At the r2SCAN+D3(BJ) level, triclinic ZrTiSn$_{2}$S$_{4}$Se$_{4}$ in P-1 shows a volume of the unit cell of 287.7 Å³ and a number of formula units Z of 1.
According to r2SCAN+rVV10, tetragonal CdBe$_{4}$Te$_{5}$ in I-4 has a volume of the unit cell (Z = 2) of 489.0 Å³.
According to PET-OMat-S (machine-learned potential), tetragonal Ta$_{2}$NbB$_{2}$ in P4/mbm has a volume of the unit cell of 127.7 Å³ and a number of formula units Z of 2.
According to MACE-MPA-0 (machine-learned potential), tetragonal Sc$_{2}$ZrInN in P4/mmm has a volume of the unit cell of 89.96 Å³, a number of atoms in the cell of 5 and a volume per atom of 17.99 Å³.
At the PET-OMAD-S (machine-learned potential) level, tetragonal Zr$_{2}$CN in P4/mmm shows a volume of the unit cell of 48.92 Å³ and a number of formula units Z of 1.
According to r²SCAN, cubic Li$_{2}$PdGa in F-43m has a volume of the unit cell of 220.2 Å³ and a number of formula units Z of 4.
At the PBEsol+D3(BJ) level, tetragonal GePbC$_{2}$ in P-4m2 shows a volume of the unit cell of 57.88 Å³ and a number of formula units Z of 1.
At the HISS+SOC level, monoclinic Ba$_{2}$HgSOBr$_{2}$ in Cm shows a volume of the unit cell of 435.7 Å³ and a number of atoms in the cell of 14.
At the r²SCAN level, rhombohedral Pb$_{2}$Cd$_{2}$SnSe$_{5}$ in R3m shows a volume of the unit cell (hexagonal axes, 30 atoms) of 789.9 Å³.
At the PBE level, orthorhombic Ca$_{2}$AgGe in Amm2 shows a volume of the unit cell of 211.6 Å³, a number of formula units Z of 2 and a volume per atom of 26.45 Å³.
At the r2SCAN+rVV10 level, ZnSbCl7 in P-1 shows a volume of the unit cell of 453.6 Å³, a number of formula units Z of 2 and a volume per atom of 25.20 Å³.
At the r²SCAN level, orthorhombic Hf$_{2}$GeO$_{6}$ in Immm shows a volume of the unit cell (18 atoms) of 182.3 Å³ and a volume per atom of 10.13 Å³.
According to r²SCAN, rhombohedral Ca$_{3}$Ni$_{8}$Ag in R3m has a volume of the unit cell (hexagonal axes) of 519.5 Å³ and a number of atoms in the cell of 36.
According to r²SCAN, tetragonal CuZn$_{2}$GaS$_{4}$ in I-42m has a volume of the unit cell (Z = 2) of 305.1 Å³.
At the SevenNet-0 (machine-learned potential) level, cubic Li$_{6}$MgCl$_{8}$ in Fm-3m shows a volume of the unit cell of 1097 Å³ and a number of formula units Z of 4.
According to r²SCAN, orthorhombic HfTi$_{3}$N$_{2}$ in Amm2 has a volume of the unit cell of 156.6 Å³ and a number of formula units Z of 2.
According to r²SCAN, orthorhombic ScZr$_{2}$N$_{2}$ in Immm has a volume of the unit cell of 145.0 Å³ and a number of atoms in the cell of 10.
According to optB88-vdW, monoclinic MgZnFe$_{2}$F$_{10}$ in C2 (remark: not the ground state) has a volume of the unit cell of 352.1 Å³ and a number of atoms in the cell of 28.
At the r²SCAN level, bcc Na shows a volume of the unit cell (2 atoms) of 75.39 Å³.
According to SevenNet-0 (machine-learned potential), monoclinic SnGe$_{3}$O$_{8}$ in P2/m has a volume of the unit cell (12 atoms) of 125.2 Å³.
According to r2SCAN+rVV10, tetragonal Lu$_{3}$RhNi$_{2}$ in P4/mmm has a volume of the unit cell of 105.9 Å³ and a number of formula units Z of 1.
According to r²SCAN, tetragonal PdCoSn in P4/nmm (remark: doubtful) has a volume of the unit cell of 99.19 Å³, a number of formula units Z of 2 and a volume per atom of 16.53 Å³.
At the r²SCAN level, monoclinic RbAg$_{2}$Sc$_{3}$Te$_{6}$ in C2/m shows a volume of the unit cell of 757.7 Å³ and a number of atoms in the cell of 24.
According to MACE-MPA-0 (machine-learned potential), monoclinic HfZr$_{2}$N$_{3}$ in P2$_{1}$/m has a volume of the unit cell (Z = 2) of 144.6 Å³.